DFT results

- MnNi14Cu (#123): r2SCAN magnetization 0.91 T, spin polarization of the density of states at the Fermi level -70 %
- CoPd12Cu3 (P4/mmm): r2SCAN magnetization 0.22 T, spin polarization of the density of states at the Fermi level -25 %
- Co5In (Cmmm): r2SCAN magnetization 1.45 T, spin polarization of the density of states at the Fermi level -68 %
- NaLiCr2Se4 (#74): r2SCAN magnetization 0.45 T
- SnV2O6 (C2/m): r2SCAN magnetization 0.23 T, spin polarization of the density of states at the Fermi level 100 %
- Ni2RuRh5 (I4/mmm): r2SCAN magnetization 0.66 T, spin polarization of the density of states at the Fermi level -21 %
- Sr3TiTaO7 (#44): r²SCAN+U magnetization 0.048 T, spin polarization of the density of states at the Fermi level 73 %
- SrCaF5 (#123): r2SCAN magnetization 0.13 T, spin polarization of the density of states at the Fermi level -100 %
- La4BiAs2 (#63): r²SCAN+rVV10 magnetization 0.049 T, spin polarization of the density of states at the Fermi level -3 %
- LuCu6O8I (Fm-3m): r2SCAN magnetization 0.24 T, spin polarization of the density of states at the Fermi level 99 %
- Li2UV2Se6 (#12): r2SCAN magnetization 0.29 T, spin polarization of the density of states at the Fermi level 100 %
- Ce2CuMnS5 (Cmc21): r2SCAN magnetization 0.39 T, spin polarization of the density of states at the Fermi level 97 %
- NaCl-type NpP: r2SCAN magnetization 0.95 T, spin polarization of the density of states at the Fermi level 48 %
- MgMn3(P2O7)2 (#14): r²SCAN+U magnetization 0.23 T
- Sc6Co5Ga (#71): r2SCAN magnetization 0.17 T, spin polarization of the density of states at the Fermi level 19 %
- CoPuF6 (#148): r²SCAN+U magnetization 0.095 T
- Tl2ZnNp3O12 (#2): r²SCAN+U magnetization 0.036 T
- Na2CrTi2Te6 (#2): r²SCAN+rVV10 magnetization 0.15 T, spin polarization of the density of states at the Fermi level 73 %
- Ag2Pt2O7 (#227): r2SCAN magnetization 0.093 T, spin polarization of the density of states at the Fermi level -68 %
- W3CrB4 (Amm2): r2SCAN magnetization 0.27 T, spin polarization of the density of states at the Fermi level 4 %
- C22H28N2NiO10 (P-1): r²SCAN+rVV10 magnetization 0.042 T
- TiFePd4 (#65): r2SCAN magnetization 0.41 T, spin polarization of the density of states at the Fermi level -40 %
- Ti3Mo2 (#139): r2SCAN magnetization 0.083 T, spin polarization of the density of states at the Fermi level 2 %
- YMn2Se4 (#63): r2SCAN magnetization 0.68 T, spin polarization of the density of states at the Fermi level 100 %
- Na2CuV2O4F6·2H2O (#14): r²SCAN+U magnetization 0.053 T
- Sc6PTe5 (#12): r2SCAN magnetization 0.031 T, spin polarization of the density of states at the Fermi level -39 %
- CaScCr2O8 (#119): r²SCAN+U magnetization 0.078 T, spin polarization of the density of states at the Fermi level 100 %
- Ti10Sn3Bi3 (#189): r2SCAN magnetization 0.099 T, spin polarization of the density of states at the Fermi level 6 %
- Y5Sb2 (#15): r²SCAN+rVV10 magnetization 0.14 T, spin polarization of the density of states at the Fermi level 21 %
- VMn2Co (#225): r2SCAN magnetization 1.13 T, spin polarization of the density of states at the Fermi level -19 %
- Ce2CoGe (#11): r2SCAN magnetization 0.15 T, spin polarization of the density of states at the Fermi level 58 %
- C15H14Cl2CuN6O2 (#2): r²SCAN+rVV10 magnetization 0.028 T